Calculated properties

Crystal	Space group	Functional	Remark	Bulk modulus divided by modulus of rigidity	Longitudinal sound velocity vL [km/s]	Shear-wave speed cs [km/s]	Mean sound speed [km/s]	θ_Debye [K]	Minimum lattice thermal conductivity [W/(m K)]
ZnIn₂VO₆	No. 1	r²SCAN+U	-	2.15	5.80	3.11	3.47	458	1.3
MnSn₂F₆	No. 15	r²SCAN+U	-	1.04	2.51	1.63	1.79	203	0.47
TiPdAg₂	No. 99	DFT (r2SCAN)	metallic, and in good metals electrons carry most of the heat	3.13	4.32	2.04	2.30	269	0.72
CaMgZnIn	No. 216	DFT (r2SCAN)	metallic, and in good metals electrons carry most of the heat	1.80	4.16	2.35	2.61	275	0.61
La6Zn5Ga	Cmmm	DFT (r2SCAN)	metallic, and in good metals electrons carry most of the heat	1.87	3.64	2.03	2.26	226	0.48
SrMgSn2Se4	P2/m	r²SCAN+rVV10	-	1.86	4.25	2.38	2.65	264	0.56
CaPdAuGa₂	No. 129	DFT (r2SCAN)	metallic, and in good metals electrons carry most of the heat	3.30	3.87	1.80	2.02	225	0.58
ScZr₃Zn₈	No. 156	DFT (r2SCAN)	metallic, and in good metals electrons carry most of the heat	1.60	5.27	3.07	3.41	398	0.98
MgTi4S8	C2/m	DFT (r2SCAN)	metallic, and in good metals electrons carry most of the heat	1.51	5.80	3.44	3.81	423	0.98
La₆Sb₃P₂Te	No. 12	r²SCAN+rVV10	metallic, and in good metals electrons carry most of the heat	1.72	4.37	2.50	2.78	261	0.52
ZrAgZn₂	No. 123	DFT (r2SCAN)	metallic, and in good metals electrons carry most of the heat	3.06	4.37	2.09	2.35	272	0.72
NbCo	No. 63	DFT (r2SCAN)	metallic, and in good metals electrons carry most of the heat	2.56	5.75	2.91	3.26	400	1.1
vanadium diarsenide	No. 12	DFT (r2SCAN)	-	1.27	6.18	3.83	4.22	499	1.2
Ba₃Sr₃Sb₂P₄	No. 189	r²SCAN+rVV10	-	1.90	4.02	2.24	2.49	230	0.45
CrFe2Rh	I-4m2	DFT (r2SCAN)	metallic, and in good metals electrons carry most of the heat	2.40	5.44	2.82	3.15	399	1.1
Ca2MgBi2	Cmc21	r²SCAN+rVV10	-	1.54	3.30	1.94	2.15	204	0.41
full-Heusler Ru₂VGe	-	DFT (r2SCAN)	-	2.16	6.43	3.44	3.85	482	1.3
Y₃Ir₂Si₂	No. 63	DFT (r2SCAN)	metallic, and in good metals electrons carry most of the heat	2.09	4.96	2.68	3.00	329	0.78
Ho₃Ru₂Ge₃	No. 63	DFT (r2SCAN)	metallic, and in good metals electrons carry most of the heat	1.81	4.51	2.54	2.83	312	0.73
V₂Ni₉Ag	No. 123	DFT (r2SCAN)	metallic, and in good metals electrons carry most of the heat	2.19	6.19	3.30	3.69	490	1.4
Dy₈CoGa₃	No. 186	DFT (r2SCAN)	-	1.87	3.37	1.89	2.10	215	0.47
Dy2MoO6	C2/c	DFT (r2SCAN)	-	2.22	5.28	2.80	3.13	400	1.1
MoGaAl	No. 1	DFT (r2SCAN)	metallic, and in good metals electrons carry most of the heat	1.88	6.14	3.42	3.81	459	1.2
Sc₂Mg₂CuAgAu₂	No. 115	DFT (r2SCAN)	metallic, and in good metals electrons carry most of the heat	2.53	4.23	2.15	2.41	275	0.70
kesterite Ag₂ZnSnTe₄	-	r²SCAN+rVV10	-	3.04	3.35	1.60	1.80	169	0.36
Y4C2Te	Cmcm	DFT (r2SCAN)	metallic, and in good metals electrons carry most of the heat	1.56	5.46	3.21	3.55	380	0.85
Sc₂PtAuGa₄	No. 38	DFT (r2SCAN)	metallic, and in good metals electrons carry most of the heat	1.99	4.72	2.59	2.89	333	0.83
η-carbide Mo₃Mn₃C	-	DFT (r2SCAN)	metallic, and in good metals electrons carry most of the heat	1.46	6.40	3.83	4.24	537	1.4
C12H10N2S2Sn	P-1	r²SCAN+rVV10	-	2.10	3.12	1.68	1.88	249	0.71
Au₃NbTe₄	No. 215	r²SCAN+rVV10	-	1.81	2.65	1.50	1.66	160	0.33
Ca3Rh2Zn9	Immm	DFT (r2SCAN)	metallic, and in good metals electrons carry most of the heat	2.34	4.26	2.22	2.49	284	0.71
sodium trihydroxozincate	No. 106	DFT (r2SCAN)	-	2.03	4.71	2.57	2.87	403	1.2